SOGGA gives SrCd2F6 (space group P-31m) a harmonic average of the effective mass of holes over crystal directions of 3.642 m₀, a G$_H$ of 18.59 GPa, a Hill Young's modulus E$_H$ of 50.57 GPa, an elastic stiffness constant C$_{11}$ of 96.63 GPa, an elastic stiffness constant C$_{12}$ of 61.43 GPa and an elastic stiffness constant C$_{13}$ of 53.61 GPa.